DFT results

## intermetallic BaGaAl (C2, #5)
r2SCAN results
per-atom electron population of the occupied Al(3p) states: 2.5
E$_{F}$-referenced center of mass of the occupied Al 3p partial DOS: -2.48 eV

## ordered SrIr$_{2}$In$_{0.5}$Ga$_{1.5}$ (P-4m2, #115)
r2SCAN results
per-atom electron population of the occupied Ir(5d) states: 8.3
E$_{F}$-referenced center of mass of the occupied Ir 5d partial DOS: -2.19 eV
per-atom electron population of the occupied In(5s) states: 1.2
E$_{F}$-referenced center of mass of the occupied In 5s partial DOS: -6.13 eV
per-atom electron population of the occupied In(5p) states: 2.0
E$_{F}$-referenced center of mass of the occupied In 5p partial DOS: -3.68 eV

## intermetallic Cu$_{4}$Au$_{4}$Zn (I4/mmm, #139)
r2SCAN results
per-atom electron population of the occupied Cu(3d) states: 9.8
E$_{F}$-referenced center of mass of the occupied Cu 3d partial DOS: -2.72 eV
per-atom electron population of the occupied Au(5d) states: 9.8
E$_{F}$-referenced center of mass of the occupied Au 5d partial DOS: -4.91 eV
per-atom electron population of the occupied Zn(3d) states: 10
E$_{F}$-referenced center of mass of the occupied Zn 3d partial DOS: -7.77 eV

## Tb$_{2}$Cr$_{2}$C$_{3}$ (terbium chromium carbide) (C2/m, #12)
r2SCAN results
per-atom electron population of the occupied Tb(5d) states: 2.0
per-atom electron population of the occupied Cr(3d) states: 5.0
E$_{F}$-referenced center of mass of the occupied Cr 3d partial DOS: -2.75 eV
per-atom electron population of the occupied C(2p) states: 3.2
E$_{F}$-referenced center of mass of the occupied C 2p partial DOS: -3.57 eV

## intermetallic ScTaSn (P4/nmm, #129)
r2SCAN results
per-atom electron population of the occupied Sc(3d) states: 1.8
E$_{F}$-referenced center of mass of the occupied Sc 3d partial DOS: -1.73 eV
per-atom electron population of the occupied Ta(5d) states: 4.1
E$_{F}$-referenced center of mass of the occupied Ta 5d partial DOS: -2.03 eV
per-atom electron population of the occupied Sn(5s) states: 1.4
E$_{F}$-referenced center of mass of the occupied Sn 5s partial DOS: -8.12 eV

## ordered Ba$_{0.5}$Sr$_{0.5}$Ga$_{0.5}$Al$_{0.5}$ (Amm2, #38)
r2SCAN results
per-atom electron population of the occupied Al(3p) states: 2.8
E$_{F}$-referenced center of mass of the occupied Al 3p partial DOS: -1.51 eV

## Ca$_{5}$Pd$_{2}$Ge (calcium palladium germanide) (I4/mcm, #140)
r2SCAN results
per-atom electron population of the occupied Pd(4d) states: 9.7
E$_{F}$-referenced center of mass of the occupied Pd 4d partial DOS: -3.07 eV
per-atom electron population of the occupied Ge(4s) states: 1.8
E$_{F}$-referenced center of mass of the occupied Ge 4s partial DOS: -8.01 eV
per-atom electron population of the occupied Ge(4p) states: 4.3
E$_{F}$-referenced center of mass of the occupied Ge 4p partial DOS: -1.65 eV

## GdH$_{2}$I$_{4}$La (P-6m2, #187)
r2SCAN+rVV10 results
per-atom electron population of the occupied H(1s) states: 1.2
centre of gravity of the occupied H 1s states with respect to the top of the valence band: -2.12 eV
per-atom electron population of the occupied I(5p) states: 5.2
centre of gravity of the occupied I 5p states with respect to the top of the valence band: -1.69 eV

## Y4Ru7Ge6 (Im-3m)
r2SCAN results
per-atom electron population of the occupied Ge(4p) states: 2.8
E$_{F}$-referenced center of mass of the occupied Ge 4p partial DOS: -2.96 eV

## intermetallic LaAu$_{2}$InAl (P4/nmm, #129)
r2SCAN results
per-atom electron population of the occupied La(5d) states: 2.1
E$_{F}$-referenced center of mass of the occupied La 5d partial DOS: -2.29 eV
per-atom electron population of the occupied La(4f) states: 0.1
E$_{F}$-referenced center of mass of the occupied La 4f partial DOS: -1.89 eV
per-atom electron population of the occupied Au(5d) states: 9.6
E$_{F}$-referenced center of mass of the occupied Au 5d partial DOS: -5.14 eV

## testibiopalladite (PdSbTe)
r2SCAN results
per-atom electron population of the occupied Pd(4d) states: 9.2
E$_{F}$-referenced center of mass of the occupied Pd 4d partial DOS: -3.70 eV
per-atom electron population of the occupied Sb(5s) states: 1.8
E$_{F}$-referenced center of mass of the occupied Sb 5s partial DOS: -9.35 eV
per-atom electron population of the occupied Sb(5p) states: 3.1
E$_{F}$-referenced center of mass of the occupied Sb 5p partial DOS: -3.51 eV

## C10H16CuIN4S2 (C2/c)
r2SCAN+rVV10 results
per-atom electron population of the occupied C(2p) states: 2.7
centre of gravity of the occupied C 2p states with respect to the top of the valence band: -6.47 eV
per-atom electron population of the occupied S(3p) states: 4.5
centre of gravity of the occupied S 3p states with respect to the top of the valence band: -2.96 eV
per-atom electron population of the occupied I(5p) states: 5.6
centre of gravity of the occupied I 5p states with respect to the top of the valence band: -1.72 eV